Q: What does LAK give for Hg2SSe (P3m1)?
A: The unit cell volume (4 atoms) is 118.3 Å³.

Task: estimate the r²SCAN result for Pb2RuO4 (P4_2/mbc).
Answer: volume of the conventional unit cell 463.7 Å³ and number of formula units Z 4

Q: What does PET-OMAD-S (machine-learned potential) give for rhombohedral bismuth (R-3m)?
A: The cell volume V (hexagonal axes) is 206.5 Å³ and the number of atoms in the cell is 6.

Task: estimate the r²SCAN+rVV10 result for C24H38N8O8 (P-1).
Answer: conventional cell volume (78 atoms) 684.1 Å³

Q: What does r²SCAN+rVV10 give for YbSn (P4/mmm)?
A: The conventional cell volume (2 atoms) is 51.72 Å³.

Q: What does r²SCAN give for Y2PtAu3Ga4 (P-4m2)?
A: The volume of the unit cell (10 atoms) is 192.6 Å³.

Task: estimate the r²SCAN+rVV10 result for TiTcS2Br2 (P-1).
Answer: unit cell volume (12 atoms) 253.9 Å³

Q: What does r²SCAN+rVV10 give for IrIBr2 (C2/m)?
A: The volume of the unit cell (16 atoms) is 453.4 Å³ and the volume per atom is 28.34 Å³.

Task: estimate the optB88-vdW result for TiMo3Te8 (P-6m2).
Answer: volume of the conventional unit cell 334.3 Å³ and number of atoms in the cell 12

Q: What does Stillinger-Weber (force field) give for Cd4ZnSSe4 (R3m)?
A: The unit-cell volume (hexagonal axes) is 780.6 Å³, the number of formula units Z is 3 and the volume per atom is 26.02 Å³.

Task: estimate the PBEsol result for MgHgSeTe (P3m1).
Answer: unit cell volume 245.1 Å³ and number of formula units Z 2

Q: What does r²SCAN give for Cu5Au2Ge (I4/mmm)?
A: The unit cell volume (Z = 2) is 215.5 Å³.

Task: estimate the WC result for ordered In0.25Ga0.5Al0.25 (P4/mmm).
Answer: cell volume V (4 atoms) 77.86 Å³

Q: What does r²SCAN+rVV10 give for Y2OSeF2 (R-3m)?
A: The conventional cell volume (hexagonal axes, Z = 6) is 555.5 Å³ and the volume per atom is 15.43 Å³.

Task: estimate the LDA result for In2Al2N3P (Pmm2).
Answer: unit cell volume (Z = 1) 116.3 Å³

Q: What does r²SCAN give for vanadium nitride (P6_3/mmc)?
A: The cell volume (8 atoms) is 67.68 Å³.